Computed values

rock-salt MgS (Fm-3m) by PET-OMAD-S (machine-learned potential) → volume of the unit cell (Z = 4) 138.8 Å³, volume per atom 17.35 Å³
NiAs-type TiS by r²SCAN → volume of the unit cell 61.00 Å³, number of atoms in the cell 4
B4NPAs2 (Pmm2) by GFN1-xTB (tight binding) → volume of the unit cell (8 atoms) 115.6 Å³
PbSnTeSe (P2_1/m) by GGA-PBEsol → volume of the unit cell (Z = 2) 237.4 Å³, volume per atom 29.68 Å³